According to SevenNet-l3i5 (machine-learned potential), NaRb2TeF (#123) has a wavenumber of the lowest-lying optical phonon at the Brillouin zone centre (negative if imaginary) of -65.26 cm⁻¹. According to r2SCAN, Ba2Zr2O5 (#123) has a free-carrier plasma frequency of 0.84 eV, a vF,rms of 3.20 ×10⁵ m/s, a ρλ of 238 ×10⁻¹⁶ Ω m², an ωp,min of 0.80 eV, a plasma frequency along the direction where it is highest of 0.86 eV and a ρλ along the most favorable axis of 228 ×10⁻¹⁶ Ω m². According to HSE06, a (100)-oriented CdSnWO6 surface (#102) (4.8 Å film) has an average nearest-neighbor distance of 1.874 Å, a slab thickness between the outermost nuclei of 5.052 Å and a shortest interatomic distance d_min of 1.768 Å. According to r²SCAN with HSE06 band edges, V(Ti) in Cu2TiTe3 (#12) (in the growth that favours it most) has a midgap formation energy of 0.89 eV. According to r2SCAN, GdPdAl (#62) has an average Bader volume of Gd of 18.2 Å^3, an average Bader volume of Pd of 29.1 Å^3 and an average Bader volume of Al of 13.1 Å^3. According to r2SCAN, MgNi15Sn4 (P4/mmm) has a net magnetic moment μ of 0.12 Bohr magnetons per atom. At the r2SCAN level, Cu2AuInS4 (#121) shows a number of electrons in occupied 5p states per In atom of 1.6, a number of electrons in occupied 3p states per S atom of 4.7 and an occupied S 3p band center relative to the Fermi level of -3.67 eV. According to r2SCAN, TiVAg (#139) has an imaginary part of the interband dielectric function at 0.5 eV of 76, an imaginary part of the interband dielectric function at 0.75 eV of 57, an imaginary part of the interband dielectric function at 1 eV of 38, an imaginary part of the interband dielectric function at 1.25 eV of 31, an imaginary part of the interband dielectric function at 1.5 eV of 31 and an imaginary part of the interband dielectric function at 2 eV of 23. According to HSE06, Ag2PbMgCl6 (#146) has a computed min. direct gap of 4.53 eV, a computed Eg^SOC of 3.87 eV and a computed lowest direct energy gap with spin–orbit effects of 3.95 eV. At the r²SCAN+rVV10 level, Cs3Ag2PbBr9 (P-3m1) shows a L* of 30, a CIELAB a* of -8, a b* of 4 and a CIELAB chroma C* of 8. According to r2SCAN, Sr2Ag3Al4Sn (#115) has an average net Bader charge per Sr atom of 1.37 e, an average net Bader charge per Ag atom of -1.59 e, an average net Bader charge per Al atom of 0.80 e and an average net Bader charge per Sn atom of -1.15 e. At the r2SCAN level, MnAuZn3 (Cmcm) shows a (ρλ)_max (worst transport axis) of 23.1 ×10⁻¹⁶ Ω m². According to r2SCAN, Al3PAs2 (#139) has a density of states within about 0.2 eV of the Fermi energy of 0.339 states/eV per atom. According to HSE12s+SOC, Sc3NiGa2Al3 (P-62m) has a computed VBM–CBM gap of 0.00 eV. According to r²SCAN with HSE06 band edges, Mo(i) in monoclinic hafnia (in the growth that favours it most) (remark: further charges may be stable) has a midgap formation energy of 4.34 eV. At the r2SCAN level, Ta3W (#223) shows a shear modulus of 32.4 GPa, a Young's modulus of elasticity of 92.8 GPa, a Poisson ratio (ν) of 0.43, a mass density of 17 g/cm^3, a K of 228 GPa and a universal elastic anisotropy index of 1.2. According to r²SCAN with spin–orbit coupling, Ag2InGaTe2Se2 (#5) (remark: The undoped crystal's own electrons and holes change the coefficient by 10 μV/K or more up to 10¹⁸ per cm³ at 600 K and up to 10¹⁹ at 900 K, and the second set's often at heavier doping and lower temperature too. Those values, of which some even have their sign reversed, hang on the gap, and on giving electrons and holes the same relaxation time. r2SCAN usually makes a gap too narrow. HSE06 gives these bands a gap of 0.99 eV) has a ratio of electrical conductivity to relaxation time at 300 K without doping of 2.6e-05 ×10¹⁸ per Ω m s, a ratio of electrical conductivity to relaxation time at 600 K without doping of 0.016 ×10¹⁸ per Ω m s and a ratio of electrical conductivity to relaxation time at 900 K without doping of 0.18 ×10¹⁸ per Ω m s. According to r2SCAN, a (114)-oriented FePd7 surface (#139) (FePd7-terminated, with FePd7 beneath) has a workfunction of 5.03 eV. According to r²SCAN+rVV10, Zr2HfNbSe8 (#12) (+2% biaxial strain in the (100) plane) has a wavenumber of the lowest-lying optical phonon at the Brillouin zone centre (negative if imaginary) of 58.65 cm⁻¹. At the PBEsol level, Fe3CoPt4Ni4 (#25) shows a computed VBM–CBM gap of 0.00 eV. According to r²SCAN+U, MnAlSiO5 (Pnnm) has a conduction-band density-of-states effective mass of 8.6 mₑ, a CB effective density of states at 300 K of 6.3e+20 cm^-3, a spacing of the two lowest conduction bands in the spin channel of the CBM of 0.00 eV, a mh* of 2.5 mₑ, a hole DOS mass mdh of 2.9 mₑ and a valence-band effective DOS at 300 K of 1.2e+20 cm^-3. At the r2SCAN level, Sr4AgF10 (R-3m) shows an E above hull of 47 meV/atom, a cohesive energy per atom of 4.87 eV/atom and a mass density of 4.61 g/cm^3. According to vdW-DF2, Mg6Te5Se (C2/m) (remark: without LO-TO splitting) has a highest-frequency Γ mode without LO–TO splitting of 267 cm⁻¹. According to r2SCAN, YRu2Ga2 (#139) has a NN Ru–Ga separation of 2.49 Å and a NN Y–Ga separation of 3.04 Å.